Crystal & Symmetry & Theory & Remark & Result \\
\hline
Co2Te3 & R-3 & PBE+D2 & - & volume of the conventional unit cell (hexagonal axes, Z = 6) 617.0 Å³; volume per atom 20.57 Å³ \\
PtCu$_{2}$Al$_{4}$ & C2/m, #12 & LDA & - & cell volume (Z = 2) 190.8 Å³ \\
TaTcIrGa & P42/mmc & PET-OMAD-S (machine-learned potential) & - & cell volume V 118.0 Å³; number of atoms in the cell 8 \\
La2FeAlO6 & P4/mmm & PET-OMat-S (machine-learned potential) & - & volume of the conventional unit cell (10 atoms) 113.2 Å³ \\
Y$_{2}$Sn$_{3}$Si & C222$_{1}$, #20 & HISS & - & conventional cell volume 622.2 Å³; number of formula units Z 4; volume per atom 25.93 Å³ \\
KAgRuCl6 & P312 & r2SCAN & - & unit cell volume (Z = 1) 253.7 Å³; volume per atom 28.19 Å³ \\
TaGe & F$\bar{4}$3m, #216 & LDA & - & volume of the unit cell (Z = 4) 188.9 Å³ \\
Mn(PF6)F & Imma & r²SCAN+U & - & volume of the unit cell 501.5 Å³; number of atoms in the cell 36 \\
KZnAuSe$_{2}$ & Cmme, #67 & r²SCAN+D3(BJ) & - & volume of the conventional unit cell (Z = 4) 519.3 Å³ \\
InScN$_{2}$ & Pmmn, #59 & PBE & - & cell volume V 99.06 Å³; number of formula units Z 2; volume per atom 12.38 Å³ \\
MoPt2Ni & P4/mmm & HSE12s & doubtful & conventional cell volume 58.99 Å³; number of formula units Z 1 \\
NbIr & P4/mmm, #123 & HSE06 & - & unit cell volume (Z = 1) 31.26 Å³; volume per atom 15.63 Å³ \\